Calculated properties

According to r²SCAN+U, BaTa2V2O11 [R-3m] has a unit cell volume (hexagonal axes) of 755.0 Å³ and a number of formula units Z of 3.
At the PBE level, Co2Cu [P4/mmm] shows a unit cell volume (Z = 1) of 41.18 Å³.
At the PBEsol level, CrPt5As [P4/mmm] shows a volume of the conventional unit cell of 108.1 Å³ and a number of atoms in the cell of 7.
According to PET-OMAD-S (machine-learned potential), CaF2 [Pnma] has a unit cell volume (Z = 4) of 146.3 Å³ and a volume per atom of 12.19 Å³.
According to r2SCAN, Co2NiRh [Pmma] has a unit cell volume of 93.20 Å³, a number of atoms in the cell of 8 and a volume per atom of 11.65 Å³.
At the PET-OMat-S (machine-learned potential) level, In2NAs [P3m1] shows a unit cell volume of 89.30 Å³ and a number of atoms in the cell of 4.
According to r²SCAN+rVV10, NaRh2GaP [Cmcm] has a volume of the conventional unit cell (20 atoms) of 326.4 Å³.
At the EAM (force field) level, Ni3Al [Pmmn] shows a cell volume V (8 atoms) of 96.94 Å³.
At the r²SCAN+rVV10 level, spinel ZnSc2Se4 shows a volume of the unit cell of 1315 Å³ and a number of atoms in the cell of 56.
According to HSE06+D3(BJ), 3R-NbSe2 has a cell volume V (hexagonal axes) of 181.7 Å³, a number of formula units Z of 3 and a volume per atom of 20.19 Å³.
According to rev-vdW-DF2, PdGeS4 [P2/m] has a volume of the unit cell of 113.0 Å³ and a number of atoms in the cell of 6.
At the r2SCAN level, MgZr3Ir2NiAl2 [Amm2] shows a unit cell volume (18 atoms) of 310.4 Å³.
At the PBEsol level, Au2PdSn [I-4m2] shows a cell volume V of 139.3 Å³ and a number of atoms in the cell of 8.
According to r2SCAN, Ir5PtBeZnAl4 [Imm2] has a unit cell volume of 314.6 Å³, a number of atoms in the cell of 24 and a volume per atom of 13.11 Å³.
At the WC level, Zn2SnGeN4 [I-4] shows a unit cell volume (16 atoms) of 197.2 Å³.
At the r2SCAN level, Li2Ba2Ir2O9 [P-3m1] shows a unit-cell volume (Z = 1) of 199.0 Å³.
At the HSE06 level, CaCuAl [P-62m] shows a unit cell volume of 183.4 Å³ and a number of formula units Z of 3.
At the r²SCAN+rVV10 level, Bi2CrS4 [Pnma] shows a unit-cell volume (Z = 8) of 1274 Å³.
According to PBE, wurtzite BeSe [P6_3mc] has a unit cell volume (4 atoms) of 69.77 Å³ and a volume per atom of 17.44 Å³.
At the vdW-DF level, Ag5NiSn2 [Pmm2] shows a unit cell volume (8 atoms) of 158.3 Å³.
At the PBEsol level, ZrSnO4 [C2] shows a unit cell volume of 605.0 Å³ and a number of atoms in the cell of 24.
At the r2SCAN level, Sr2AgAu6Ge [C2/m] shows a volume of the conventional unit cell (20 atoms) of 473.2 Å³ and a volume per atom of 23.66 Å³.
At the r2SCAN level, Pd3Ni3GeSi2 [P-62m] shows a unit-cell volume (Z = 1) of 115.1 Å³.
At the r2SCAN level, La2CdAl3 [P6/mmm] shows a cell volume (12 atoms) of 304.9 Å³.